DFT results

When monoclinic LuWO4 in No. 13 is calculated with r2SCAN+U, the elastic tensor component C46 is 3.7 GPa.
When tetragonal AgTeSe2 in No. 123 is calculated with r2SCAN+rVV10, the elastic tensor component C11 is 95.2 GPa, the elastic tensor component C12 is 79.4 GPa, the elastic tensor component C13 is 42.1 GPa, the elastic tensor component C33 is 134 GPa, the elastic tensor component C44 is 15.4 GPa and the elastic tensor component C66 is 38.0 GPa.
We ran r2SCAN on monoclinic CaMg3Rh in No. 11 (remark: elastically unstable) and found that its elastic tensor component C11 is 73.8 GPa, its elastic tensor component C12 is 19.1 GPa, its elastic tensor component C13 is 30.9 GPa, its elastic tensor component C22 is 74.6 GPa, its elastic tensor component C23 is 23.7 GPa and its elastic tensor component C33 is 79.8 GPa.
We ran r2SCAN on V6W5Cr in Immm and found that its elastic tensor component C44 is 57.7 GPa, its elastic tensor component C55 is 110 GPa and its elastic tensor component C66 is 55.8 GPa.